First-principles data

Within r2SCAN, C3 S2 Ta4 (P3m1, #156) is found to have a unit cell volume of 251.1 Å³ and a number of atoms in the cell of 18.
Within r2SCAN+D3(BJ), 3R-tungsten disulfide (R3m, #160) is found to have a cell volume (hexagonal axes) of 161.6 Å³ and a number of atoms in the cell of 9.
InAl5As3Sb3 (P3m1) was studied in LAK, where its unit cell volume equals 337.9 Å³, its number of atoms in the cell equals 12 and its volume per atom equals 28.16 Å³.
Within r2SCAN, Ag2 Au2 S1 Se1 (Pm, #6) is found to have a cell volume V of 143.9 Å³ and a number of formula units Z of 1.
CaS2O3·6H2O (P-1, #2) was studied in r2SCAN+rVV10, where its volume of the unit cell (48 atoms) equals 436.3 Å³ and its volume per atom equals 9.090 Å³.
ordered Zr0.5Ti0.5O2 (P-4m2, #115) was studied in LDA, where its unit cell volume equals 60.37 Å³ and its number of atoms in the cell equals 6.
Within r2SCAN+U+rVV10, Cl4 Fe1 H1 (P21/m, #11) is found to have a cell volume V of 302.0 Å³ and a number of atoms in the cell of 12.
Y3Lu3Zn2N2 (R-3m) was studied in r2SCAN, where its cell volume (hexagonal axes) equals 1236 Å³, its number of formula units Z equals 6 and its volume per atom equals 20.60 Å³.
Within r2SCAN, Ge1 Li4 Pb1 Pd2 (I-42d, #122) is found to have a volume of the conventional unit cell (Z = 4) of 489.0 Å³ and a volume per atom of 15.28 Å³.
Within PBEsol, Ca2 Ge5 La3 (C2221, #20) is found to have a unit cell volume (80 atoms) of 2057 Å³.
Within HSE06, Ca2Si3O8 (P21/c) is found to have a unit cell volume of 858.5 Å³ and a number of atoms in the cell of 52.
Cu1 Se2 Zn1 (R3m, #160) was studied in PBE, where its unit cell volume (hexagonal axes, 12 atoms) equals 266.5 Å³.
Within r2SCAN, Ca2Au17 (R-3m) is found to have a volume of the unit cell (hexagonal axes) of 1117 Å³ and a number of atoms in the cell of 57.
Co15Ir8B6 (Fm-3m) was studied in r2SCAN, where its unit cell volume (Z = 4) equals 1275 Å³.
Within HSE06, KHSeO3 (potassium hydrogen selenite) (P-1, #2) is found to have a conventional cell volume of 179.5 Å³ and a number of atoms in the cell of 12.
Ag1 F1 N1 O3 Rb1 (Pnn2, #34) was studied in r2SCAN, where its cell volume V (28 atoms) equals 456.4 Å³.
Bi1 N2 Sb1 Sr6 (Fm-3m, #225) was studied in r2SCAN, where its volume of the unit cell (Z = 4) equals 1133 Å³.
Within HSE06, Al2VO4 (I-42d) is found to have a cell volume (112 atoms) of 1067 Å³ and a volume per atom of 9.530 Å³.
BaLa2In2Se7 (Pbam) was studied in PBE0, where its cell volume V (Z = 2) equals 669.8 Å³ and its volume per atom equals 27.91 Å³.
YNi4Sn (Cmmm) was studied in rVV10, where its unit cell volume equals 188.3 Å³ and its number of formula units Z equals 2.
Within r2SCAN, ordered CrAs0.5P0.5 (Pmmn, #59) is found to have a volume of the unit cell of 124.7 Å³ and a number of atoms in the cell of 8.
Within GFN1-xTB (tight binding), W2S3Se (Cm) is found to have a unit cell volume of 207.9 Å³, a number of atoms in the cell of 12 and a volume per atom of 17.32 Å³.
Within HSE06, Pd5Pb7 (I4mm) is found to have a volume of the conventional unit cell (24 atoms) of 555.1 Å³ and a volume per atom of 23.13 Å³.
NbVRuC (P-6m2) was studied in r2SCAN, where its cell volume equals 100.5 Å³, its number of atoms in the cell equals 8 and its volume per atom equals 12.57 Å³.
NiAs-type cobalt monoantimonide (P63/mmc, #194) was studied in r2SCAN, where its volume of the unit cell equals 66.92 Å³ and its number of atoms in the cell equals 4.
Bi1 Sb3 Se3 Te3 (Cm, #8) was studied in PET-OMat-S (machine-learned potential), where its unit cell volume equals 668.5 Å³ and its number of atoms in the cell equals 20.
Within r2SCAN, Ti2MoC3 (Pnma) is found to have a unit-cell volume (24 atoms) of 243.6 Å³.
Within r2SCAN+rVV10, F6 V1 Zr1 (Fm-3m, #225) is found to have a volume of the unit cell (32 atoms) of 535.0 Å³.
Within r2SCAN, Ag5 Cu1 La4 (Amm2, #38) is found to have a unit cell volume of 514.4 Å³, a number of atoms in the cell of 20 and a volume per atom of 25.72 Å³.
Within HSE06, O2 Pd1 Ru1 (R-3m, #166) is found to have a cell volume V (hexagonal axes, 12 atoms) of 135.4 Å³.
Within HSE06+D3, Bi2 Ga4 Sn1 Te1 (I-42m, #121) is found to have a cell volume V of 473.3 Å³, a number of formula units Z of 2 and a volume per atom of 29.58 Å³.
Within HSE06, Ca1 Sn1 Zn1 (C2/m, #12) is found to have a unit cell volume of 293.3 Å³, a number of formula units Z of 4 and a volume per atom of 24.44 Å³.